DFT results

At the r²SCAN level, Cl on O's site in amorphous Al2SiO5 (mean over sites, Fermi level at the valence band's top, against Cl2 molecules and O2 molecules) (remark: the same calculation in HSE06 failed its lab check; a learned potential made the glass) shows a formation energy E^f[X^q] at q = +1 of 1.55 eV, a formation energy E^f[X^q] at q = 0 of 5.38 eV and a formation energy E^f[X^q] at q = -1 of 8.63 eV.
At the r²SCAN level, a C-for-O substitution in melt-quenched amorphous ZrO (atomic ratio Zr:O = 33.3:66.7) (site-averaged, E_F at VBM, referenced to graphite and molecular O2) (remark: the same calculation in HSE06 failed its lab check; a learned potential made the glass) shows a formation energy E^f[X^q] at q = +2 of 3.41 eV, a formation energy E^f[X^q] at q = +1 of 5.61 eV, a formation energy E^f[X^q] at q = 0 of 7.98 eV, a formation energy E^f[X^q] at q = -1 of 10.49 eV and a formation energy E^f[X^q] at q = -2 of 12.74 eV.
According to r²SCAN, a Cu-for-Ti substitution in melt-quenched amorphous TiO (atomic ratio Ti:O = 33.3:66.7) (site-mean value, E_F = 0 eV relative to the VBM, reservoirs fcc Cu and hexagonal ω-Ti) (remark: the same calculation in HSE06 failed its lab check; a learned potential made the glass) has a formation energy E^f[X^q] at q = -1 of 10.17 eV, a formation energy E^f[X^q] at q = -2 of 11.26 eV and a formation energy E^f[X^q] at q = -3 of 13.82 eV.
At the r²SCAN level, interstitial Cl in melt-quenched amorphous HfSiNO (atomic ratio Hf:Si:N:O = 18.2:18.2:18.2:45.5) (average over sites, Fermi level at the valence band maximum, referenced to the Cl2 molecule) (remark: the same calculation in HSE06 failed its lab check in oxides; a learned potential made the glass) shows a formation energy E^f[X^q] at q = +1 of -0.16 eV, a formation energy E^f[X^q] at q = 0 of 0.45 eV and a formation energy E^f[X^q] at q = -1 of 1.07 eV.